First-principles data

| formula | symmetry | theory | remark | result |
|---|---|---|---|---|
| rutile TiO2 | P42/mnm | HSE06 | - | unit-cell volume (6 atoms) 61.78 Å³ |
| Al4GaP2As3 | Cm, #8 | GFN1-xTB (tight binding) | - | unit-cell volume (20 atoms) 436.6 Å³ |
| Er2AsO2 | I4/mmm, #139 | SevenNet-l3i5 (machine-learned potential) | - | volume of the unit cell 177.5 Å³; number of atoms in the cell 10 |
| Ag4Si | Cmmm | r2SCAN | - | unit-cell volume (Z = 2) 178.5 Å³ |
| Ge3S2Se4 | P3m1 | r2SCAN+D3(BJ) | - | unit cell volume (9 atoms) 196.3 Å³ |
| Mg2TaNi3Sb3 | Cc, #9 | r2SCAN | - | unit cell volume (36 atoms) 648.4 Å³; volume per atom 18.01 Å³ |
| WHf3S8 | P-6m2, #187 | LDA | - | conventional cell volume 237.1 Å³; number of atoms in the cell 12 |
| Nb2CrRh | P4/mmm, #123 | MACE-MPA-0 (machine-learned potential) | - | cell volume V 62.10 Å³; number of atoms in the cell 4 |
| CsRbCaI4 | I4mm, #107 | PBEsol | - | unit-cell volume 675.0 Å³; number of formula units Z 2 |
| Hf2Mo2CN3 | P3m1, #156 | MACE-MPA-0 (machine-learned potential) | - | cell volume (8 atoms) 90.70 Å³ |
| AsOF | Pnma, #62 | rev-vdW-DF2 | - | conventional cell volume (12 atoms) 174.2 Å³; volume per atom 14.51 Å³ |
| MgAu2Sn3 | Pn-3m | r2SCAN | - | unit cell volume (Z = 2) 284.4 Å³ |
| AgCu2Sn | Pmm2, #25 | PBEsol | - | volume of the unit cell (8 atoms) 123.1 Å³; volume per atom 15.39 Å³ |
| YAgCuZn | F-43m, #216 | LDA | - | cell volume V 270.1 Å³; number of atoms in the cell 16; volume per atom 16.88 Å³ |
| Ga2Se3 | I41md, #109 | SevenNet-l3i5 (machine-learned potential) | - | unit cell volume (Z = 4) 587.0 Å³ |
| SnHf3Se8 | P-4, #81 | LDA | doubtful: it relaxed to a cell whose proportions differ from the given one's by over 8% | unit cell volume (12 atoms) 335.2 Å³ |
| Na2HgBr4 | Cmmm, #65 | LDA | - | volume of the unit cell 382.6 Å³; number of formula units Z 2; volume per atom 27.33 Å³ |
| Ti2NbSb | Ama2 | PET-OMat-S (machine-learned potential) | - | volume of the unit cell (16 atoms) 289.2 Å³ |
| MgSc2Si2O8 | P21/c, #14 | r2SCAN | - | unit-cell volume (26 atoms) 304.5 Å³ |
| AlB2-type YB2 | P6/mmm, #191 | LDA | - | unit-cell volume 34.72 Å³; number of atoms in the cell 3 |
| DyRu2Si2 | I4/mmm | PBE | - | unit cell volume 167.1 Å³; number of formula units Z 2 |
| SrMn4P2 | Cmmm, #65 | r2SCAN | - | unit cell volume 242.1 Å³; number of atoms in the cell 14 |
| C9H16BF4FeN5O3 | Cc, #9 | r2SCAN+rVV10 | - | unit cell volume (156 atoms) 1484 Å³ |
| HfZrCS | P-3m1, #164 | r2SCAN | - | conventional cell volume 121.4 Å³; number of formula units Z 2 |
| LaIn4AgS8 | R3m | HSE06 | - | unit cell volume (hexagonal axes) 1023 Å³; number of formula units Z 3 |
| CrRh3 | Pm-3m, #221 | PBEsol | - | cell volume V 52.40 Å³; number of atoms in the cell 4 |
| Tl2MnZr2Se6 | C2/m, #12 | r2SCAN+rVV10 | - | cell volume V 597.7 Å³; number of atoms in the cell 22; volume per atom 27.17 Å³ |
| MoTi2Al3 | Pm | r2SCAN | - | unit cell volume 93.74 Å³; number of formula units Z 1 |
| YNbO4 | F-43m | r2SCAN+D3(BJ) | - | cell volume V (Z = 4) 768.4 Å³; volume per atom 32.02 Å³ |
| In3GaN4 | Pm, #6 | PBE | - | cell volume V 119.8 Å³; number of atoms in the cell 8; volume per atom 14.97 Å³ |
| CsBi2ClF6 | Amm2 | r2SCAN+rVV10 | - | unit cell volume (20 atoms) 364.0 Å³ |
| ScPbPBr2 | P-6m2, #187 | r2SCAN+rVV10 | - | volume of the unit cell 182.3 Å³; number of atoms in the cell 5; volume per atom 36.45 Å³ |